Calculated properties

Q: What does DFT-PBEsol give for Al₂AsSb (space group P-4m2) (remark: without LO-TO splitting)?
A: The top optical phonon is 356 cm-1.

Q: What does DFT-r2SCAN give for CuMgRhY (space group F-43m)?
A: The plasma frequency is 5.70 eV, the rms Fermi velocity is 5.88 ×10⁵ m/s and the resistivity times mean free path is 9.55 ×10⁻¹⁶ Ω m².

Task: estimate the DFT-r2SCAN result for Zr5CoSn3 (space group P63/mcm).
Answer: mean Bader basin volume (Zr) 16.6 Å³, mean Bader basin volume (Co) 19.0 Å³ and mean Bader basin volume (Sn) 29.3 Å³

Q: What does DFT-r2SCAN give for the (Mg_Ti + Y_Ti) complex in anatase O₂Ti (space group I4₁/amd) (remark: the host may rearrange around Mg_Ti–Y_Ti(0))?
A: The transition level above valence band (0/-1) is 0.60 eV.

Q: What does MS1 give for BaZnIn3 (space group I4mm)?
A: The energy of formation is -0.4 eV/atom.

Task: estimate the DFT-PBEsol result for Ag₂FeS₂Se₂Sn (space group Pc) (remark: not the ground state).
Answer: density 5.398 g/cm³, mean distance to the nearest neighbour 2.365 Å, lattice constant a 6.709 Å, lattice constant b 7.061 Å, lattice constant c 10.39 Å and β of the conventional cell 130.0 °

Q: What does r²SCAN+rVV10 give for C₁₆H₁₆CaO₅S (space group Cmc2₁)?
A: The elastic constant (C11) is 13.7 GPa, the elastic constant (C12) is 9.0 GPa, the elastic constant (C13) is 9.8 GPa, the elastic constant (C22) is 24.8 GPa, the elastic constant (C23) is 9.2 GPa and the elastic constant (C33) is 25.4 GPa.

Task: estimate the r²SCAN with HSE06 band edges result for the Hᵢ defect in Ag₃Cu₃P₂S₈ (space group P1).
Answer: transition level above valence band (+1/-1) 1.22 eV and transition level below conduction band (+1/-1) 1.11 eV

Q: What does DFT-PBEsol give for AgGaTi (space group P4/nmm)?
A: The volume is 16 Å³/atom.

Task: estimate the HISS result for PdN2O6 (space group P21/c).
Answer: computed smallest direct gap 4.724 eV

Task: estimate the r²SCAN+rVV10 result for Rb4Pa3PuS12 (space group Im-3m).
Answer: largest spin moment within a sphere 3.47 μB

Q: What does PET-OMAD-S (machine-learned potential) give for Ag₂HgSTe₃Zr (space group Cm)?
A: The bulk modulus is 39 GPa.

Task: estimate the DFT-r2SCAN result for C₂InTi₃ MAX phase.
Answer: unscreened plasma energy of free electrons 3.45 eV, least unscreened plasma energy over polarisations 1.97 eV, lowest plasmon 12.77 eV, sunlight absorbed by an opaque piece 48 %, daylight through a 10 nm film 24 % and width of hyperbolic range 0.00 eV

Task: estimate the DFT-HSE06 result for Li₂MnO₈RaV₂ (space group P-3).
Answer: sizes of the largest moments within atomic spheres (Mn) 4.26 μB

Q: What does r²SCAN+U give for BCoH₂O₆P (space group P3₁21)?
A: The Curie Weiss temperature is 3.7 K.

Task: estimate the r²SCAN with HSE06 band edges result for the V_P defect in BeP₄Si₂Zn (space group I-4).
Answer: transition level above valence band (+1/0) 0.97 eV, transition level below conduction band (+1/0) 1.00 eV, transition level above valence band (0/-1) 1.40 eV and transition level below conduction band (0/-1) 0.57 eV